Calculated properties

## amorphous Fe-B-Co alloy (12 at.% B and 8 at.% Co, balance Fe)
r²SCAN results
remark: a learned potential made the glass
density ρ: 7.536 g/cc
average CN: 12.295
average bond length: 2.517 angstrom
energy of formation ΔE_f: 0.072 eV atom⁻¹

## monoclinic Ag3 P11 (space group Cm)
r²SCAN results
density ρ: 3.84 g/cc
decomposition energy ΔE_d (compound minus competing phases): -6 meV per atom
cohesive energy E_c: 3.33 eV atom⁻¹
experimental value: density 3.88 g/cm³ (monoclinic, X-ray density, X-ray diffraction)

## amorphous lanthanum titanium oxide (Ti/(La+Ti) = 0.5)
r²SCAN+rVV10 results
remark: a learned potential made the glass
density ρ: 5.23 g/cc

## tetragonal B2 Fe2 Mo1 (space group P4/mbm)
r²SCAN results
density ρ: 7.81 g/cc
decomposition energy ΔE_d (compound minus competing phases): 25 meV per atom
cohesive energy E_c: 5.80 eV atom⁻¹
Fermi-level density of states: 0.41 per eV per atom

## Yb3Cu4Ge4 (space group Immm)
r²SCAN results
density ρ: 9.24 g/cc

## InGeTe (space group R-3m)
r²SCAN+rVV10 results
density ρ: 5.61 g/cc
decomposition energy ΔE_d (compound minus competing phases): 38 meV per atom
cohesive energy E_c: 3.32 eV atom⁻¹
Fermi-level density of states: 0.01 per eV per atom

## cubic B12 Ba1 Na1 (space group Fm-3m)
r²SCAN results
density ρ: 3.23 g/cc
decomposition energy ΔE_d (compound minus competing phases): 16 meV per atom
cohesive energy E_c: 5.79 eV atom⁻¹
Fermi-level density of states: 0.12 per eV per atom

## HfZrNi2Si2Ge2 (space group Pmm2), 1 + 1 superlattice
r²SCAN results
density ρ: 7.892 g/cc
mean nearest-neighbour distance: 2.509 angstrom
cell parameter a: 3.733 angstrom
b: 3.734 angstrom
cell parameter along the c axis: 8.884 angstrom
average distance between Ge and its 4 nearest neighbours: 2.505 angstrom

## amorphous tantalum niobium hafnium oxide (Nb/(Ta+Nb+Hf) = 0.28, Hf/(Ta+Nb+Hf) = 0.14)
r²SCAN+rVV10 results
remark: a learned potential made the glass
density ρ: 6.700 g/cc
Young modulus: 87.247 GPa
mean coordination of the cations: 5.622
average bond length: 1.971 angstrom
energy of formation ΔE_f: -3.047 eV atom⁻¹

## Mn2YBiO6 (space group R3)
r²SCAN results
density ρ: 7.091 g/cc
mean nearest-neighbour distance: 2.041 angstrom
cell parameter a: 5.493 angstrom
cell parameter along the c axis: 13.54 angstrom
⟨d_NN⟩ (Mn site, 6-fold coordination): 2.007 angstrom

## TiTa5W4 (space group P4/mmm)
r²SCAN results
density ρ: 16.5 g/cc

## a-Se-Ge-Te (34 at.% Ge and 15 at.% Te, balance Se)
r²SCAN+rVV10 results
remark: a learned potential made the glass
density ρ: 4.55 g/cc